Calculated properties

With DFT (PBEsol), we obtain for a CsCl-type neptunium arsenide(110) slab (t_film = 12.1 Å) a magnetization M of 1.97 μB/atom.